{"compound": "Fe1 Pt2", "space_group": "#71", "method": "DFT-r2SCAN", "elastic stiffness constant C11 [GPa]": 372, "elastic stiffness constant C12 [GPa]": 189, "elastic stiffness constant C13 [GPa]": 146, "elastic stiffness constant C22 [GPa]": 292, "elastic stiffness constant C23 [GPa]": 231, "elastic stiffness constant C33 [GPa]": 287}
{"compound": "In1 S3 Sm1", "space_group": "#26", "method": "DFT-HSE06", "remark": "4f levels left out", "calculated bandgap energy [eV]": 2.21}
{"compound": "antimony trichloride difluoride", "space_group": "#82", "method": "DFT-HSE06", "calculated direct gap Eg^dir [eV]": 3.45}
{"compound": "Mo1 P1 V1", "space_group": "#189", "method": "DFT (LDA)", "electronic density of states near the Fermi level (within about 0.2 eV) [states/eV per atom]": 0.802}
{"compound": "Cu4 Hf1 Te4", "space_group": "#121", "method": "r²SCAN+rVV10", "volume per atom [Å^3/atom]": 24.2}
{"compound": "Al2 Ga2 N5 Sc1", "space_group": "#160", "method": "DFT-r2SCAN", "remark": "without LO-TO splitting", "top zone-centre optical mode [cm⁻¹]": 806}
{"compound": "HgSnS", "space_group": "P21/m", "system": "(100) surface, ending in half a plane of Hg over Hg and, on the other side, ending in half a plane of Hg over Sn", "method": "r²SCAN+rVV10", "average surface energy of the two slab faces [J/m^2]": 0.31, "mean tensile surface stress τ (in-plane average) [N/m]": 0.4}
{"compound": "Cr1 La1 O6 Te1", "space_group": "#163", "method": "DFT-HSE06", "calculated bandgap energy [eV]": 4.45}
{"compound": "C12H24Br8Fe3N24", "space_group": "P-3", "method": "r²SCAN+rVV10", "enthalpy of formation [eV atom⁻¹]": -0.08}
{"compound": "ZrP2Se7", "space_group": "Fddd", "method": "r²SCAN+rVV10", "energy offset between the first and second valence bands [eV]": 0.11}
{"compound": "Ni2ZnGe", "space_group": "Fm-3m", "method": "DFT-r2SCAN", "phonon energy at 50% accumulation of the 77 K electrical resistivity [meV]": 8.7}
{"compound": "Rb2CuTaSe4", "space_group": "Fddd", "system": "Se vacancy", "method": "DFT-HSE06", "remark": "further charges may be stable", "(+/0) CTL above the VBM [eV]": 1.09, "(+/0) CTL below the CBM [eV]": 1.82}
{"compound": "Al7 Cu5 Hf1", "space_group": "#44", "method": "DFT-r2SCAN", "mean Bader basin volume V_Bader of Hf [Å³]": 16.3, "mean Bader basin volume V_Bader of Cu [Å³]": 17.5, "mean Bader basin volume V_Bader of Al [Å³]": 11.2}
{"compound": "Al2 Sc3 Zn1", "space_group": "#123", "method": "DFT-r2SCAN", "elastic stiffness constant C11 [GPa]": 115, "elastic stiffness constant C12 [GPa]": 61.5, "elastic stiffness constant C13 [GPa]": 71.9, "elastic stiffness constant C33 [GPa]": 102, "elastic stiffness constant C44 [GPa]": 91.8, "elastic stiffness constant C66 [GPa]": 89.6}
{"compound": "Cu1 Ga1 Sn1", "space_group": "#129", "method": "DFT-HSE06", "electronic density of states near the Fermi level (within about 0.2 eV) [states/eV per atom]": 0.329}
{"compound": "Br3 Ca3 P1", "space_group": "#221", "system": "[001] axis strained by -1.5%, remaining dimensions unchanged", "method": "DFT (LDA)", "lowest zone-centre optic mode frequency (negative when imaginary) [cm⁻¹]": 31.85}